{"compound": "BaCu₂Ga₂", "space_group": "C2/c, monoclinic", "method": "DFT (r2SCAN)", "number of electrons in occupied 5p states per Ba atom": 6.0, "occupied Ba 5p band center relative to the Fermi level [eV]": -13.90, "number of electrons in occupied 3d states per Cu atom": 9.7, "occupied Cu 3d band center relative to the Fermi level [eV]": -3.29, "number of electrons in occupied 4s states per Ga atom": 1.3, "occupied Ga 4s band center relative to the Fermi level [eV]": -6.45}
{"compound": "YCo2As2", "space_group": "I4/mmm", "method": "DFT (r2SCAN)", "number of electrons in occupied 4d states per Y atom": 2.2, "number of electrons in occupied 3d states per Co atom": 8.0, "occupied Co 3d band center relative to the Fermi level [eV]": -2.10, "number of electrons in occupied 4s states per As atom": 1.5, "occupied As 4s band center relative to the Fermi level [eV]": -12.59, "number of electrons in occupied 4p states per As atom": 3.7}
{"compound": "B₃S₃Br₃", "space_group": "P2₁/c, monoclinic", "method": "r2SCAN+rVV10", "number of electrons in occupied 2p states per B atom": 2.2, "number of electrons in occupied 3p states per S atom": 4.2, "band center ε_3p − E_VBM of occupied S states [eV]": -2.50, "number of electrons in occupied 4p states per Br atom": 5.1, "band center ε_4p − E_VBM of occupied Br states [eV]": -1.66}
{"compound": "YPtGa₅", "space_group": "P4/mmm, tetragonal", "method": "DFT (r2SCAN)", "number of electrons in occupied 4p states per Ga atom": 2.0, "occupied Ga 4p band center relative to the Fermi level [eV]": -3.93}